Calculated properties

Pb2Sn2SSe3 in Pmm2, orthorhombic, uniaxially strained by -0.75% along [010]
functional: PET-OMat-S (machine-learned potential)
lowest optical phonon at the zone centre (negative if imaginary): -84.99 cm⁻¹

HfZrSe3Te in P3m1, trigonal
functional: HSE06+D3(BJ)
lowest optical phonon at the zone centre (negative if imaginary): 29.72 cm⁻¹

Y3Sc2AlN6 in P3m1, trigonal
functional: DFT (PBEsol)
lowest optical phonon at the zone centre (negative if imaginary): 87.59 cm⁻¹

Co3Ag2Cu3 in P3m1
functional: EAM (force field)
lowest optical phonon at the zone centre (negative if imaginary): 31.90 cm⁻¹

Ni7Cu in Fm-3m, cubic, keeping the Ni7Ag lattice
functional: hybrid DFT (HSE06)
lowest optical phonon at the zone centre (negative if imaginary): 130.2 cm⁻¹

Li2LaInO4 in I-42m, tetragonal
functional: MACE-MPA-0 (machine-learned potential)
lowest optical phonon at the zone centre (negative if imaginary): 140.0 cm⁻¹

NbMoPd in P4/nmm, tetragonal, +2% (001) biaxial strain
functional: CHGNet 0.3.0 (machine-learned potential)
lowest optical phonon at the zone centre (negative if imaginary): 60.29 cm⁻¹

CoPtNi2Si4 in Pmm2, orthorhombic
functional: PET-OMat-S (machine-learned potential)
lowest optical phonon at the zone centre (negative if imaginary): 96.29 cm⁻¹

YVS4 in I41/a, tetragonal
functional: DFT (PBEsol)
lowest optical phonon at the zone centre (negative if imaginary): 60.93 cm⁻¹

TiAu4 in I4/m, tetragonal, biaxially strained by +2.4% in the (110) plane, cell otherwise fixed
functional: DFT (PBEsol)
lowest optical phonon at the zone centre (negative if imaginary): 61.71 cm⁻¹

Ag2Al2STe3 in C2, monoclinic, at 1.5 GPa
functional: SevenNet-l3i5 (machine-learned potential)
lowest optical phonon at the zone centre (negative if imaginary): 24.90 cm⁻¹

LaBiO2Br2 in P4mm, tetragonal
functional: DFT (r2SCAN)
lowest optical phonon at the zone centre (negative if imaginary): 41.16 cm⁻¹
mean lattice thermal conductivity at 300 K: 2.108 W/(m K)
lattice thermal conductivity across the c axis at 300 K: 2.894 W/(m K)
lattice thermal conductivity along the c axis at 300 K: 0.537 W/(m K)
mean lattice thermal conductivity at 300 K with a single isotope of each element: 2.116 W/(m K)